Simulation summary

Calculations on Co2 Hf1 P2 (space group #164) with PBEsol+DMFT yield a coefficient of the T-linear term in the electronic heat capacity of 12.420 mJ/(mol K²).
Calculations on Ti3TaTl2C2 (space group P3m1) with PBEsol+DMFT yield a coefficient of the T-linear term in the electronic heat capacity of 8.960 mJ/(mol K²).
With DFT-r2SCAN, we obtain for olivine-type Ca2SiS4 a C_V,m at 50 K of 33.6 J/(mol K), a C_V,m at 100 K of 83.3 J/(mol K), a C_V,m at 200 K of 133.7 J/(mol K), a C_V,m at 298 K of 152.6 J/(mol K), a C_V,m at 600 K of 168.7 J/(mol K) and a C_V,m at 1000 K of 172.2 J/(mol K).
With DFT-r2SCAN, we obtain for Ca1 Ge2 Ir1 La1 (space group #12) an energy above the ground-state hull of 37 meV atom⁻¹, an atomization energy per atom of 5.02 eV/atom, a density of states at the Fermi level of 0.52 per eV per atom, a bare linear specific-heat coefficient γ_b of 6.15 mJ/(mol K²), a mass density of 7.31 g/cm³ and a ΔE_f with SOC of -0.839 eV/atom.
With DFT-r2SCAN, we obtain for Cu2 Si1 Sr1 (space group #63) an energy above the ground-state hull of 81 meV atom⁻¹, an atomization energy per atom of 3.80 eV/atom, a density of states at the Fermi level of 0.46 per eV per atom, a bare linear specific-heat coefficient γ_b of 4.32 mJ/(mol K²) and a mass density of 5.30 g/cm³.
Calculations on CaIr2Zn3 (space group Cmcm) with DFT-r2SCAN yield an energy above the ground-state hull of 44 meV atom⁻¹, an atomization energy per atom of 3.84 eV/atom, a density of states at the Fermi level of 0.41 per eV per atom, a bare linear specific-heat coefficient γ_b of 5.88 mJ/(mol K²), a mass density of 9.69 g/cm³ and a ΔE_f with SOC of -0.379 eV/atom.
With PBEsol+DMFT, we obtain for Ge1 Si5 V3 (space group #5) a coefficient of the T-linear term in the electronic heat capacity of 20.736 mJ/(mol K²).
Calculations on Ir5 Mo2 Pt1 (space group #38) with DFT-r2SCAN yield an energy above the ground-state hull of 46 meV atom⁻¹, an atomization energy per atom of 6.88 eV/atom, a density of states at the Fermi level of 0.69 per eV per atom, a bare linear specific-heat coefficient γ_b of 12.96 mJ/(mol K²), a mass density of 19.28 g/cm³ and a ΔE_f with SOC of -0.301 eV/atom.
Calculations on Ga1 S5 Y5 (space group #12) with DFT-r2SCAN yield an energy above the ground-state hull of 66 meV atom⁻¹, an atomization energy per atom of 5.53 eV/atom, a density of states at the Fermi level of 0.13 per eV per atom, a bare linear specific-heat coefficient γ_b of 3.3 mJ/(mol K²) and a mass density of 4.21 g/cm³.
With DFT-r2SCAN, we obtain for As1 Pd1 Ru1 (space group #216) an energy above the ground-state hull of 85 meV atom⁻¹, an atomization energy per atom of 4.65 eV/atom, a density of states at the Fermi level of 0.43 per eV per atom, a bare linear specific-heat coefficient γ_b of 3.03 mJ/(mol K²) and a mass density of 9.89 g/cm³.
Calculations on C1 Ga1 Nb1 V1 (space group #186) with DFT-r2SCAN yield an energy above the ground-state hull of 30 meV atom⁻¹, an atomization energy per atom of 5.95 eV/atom, a density of states at the Fermi level of 0.55 per eV per atom, a bare linear specific-heat coefficient γ_b of 5.20 mJ/(mol K²) and a mass density of 7.12 g/cm³.
Calculations on Ag1 Co2 Ni5 (space group #3) (+0.75% isotropic strain within the (001) plane) with PBEsol+DMFT yield a coefficient of the T-linear term in the electronic heat capacity of 223.36 mJ/(mol K²).
Calculations on Bi2 Ca1 Mg5 N2 (space group #139) with DFT-PBEsol yield a direction-averaged CLTE at room temperature of 14.52 10⁻⁶/K, a mean Gruneisen parameter ⟨γ⟩ (300 K) of 1.573, a molar heat capacity at constant pressure and 300 K of 226.1 J/(mol K) and an entropy at 298.15 K of 277.6 J/(mol K).
With DFT-PBEsol, we obtain for HfRu2Ge (space group P4/mmm) (remark: doubtful: the result may have an error that comes from the set-up or the analysis) a molar heat capacity at constant pressure and 300 K of 95.56 J/(mol K) and an entropy at 298.15 K of 128.64 J/(mol K).
Calculations on Sr2RuTaO6 (space group Fm-3m) with DFT-r2SCAN yield an energy above the ground-state hull of 20 meV atom⁻¹, an atomization energy per atom of 6.24 eV/atom, a density of states at the Fermi level of 0.32 per eV per atom, a bare linear specific-heat coefficient γ_b of 7.6 mJ/(mol K²), a mass density of 7.27 g/cm³ and a ΔE_f with SOC of -2.748 eV/atom.
With PBEsol+DMFT, we obtain for MnRuIr4 (space group P2/m) a coefficient of the T-linear term in the electronic heat capacity of 31.026 mJ/(mol K²).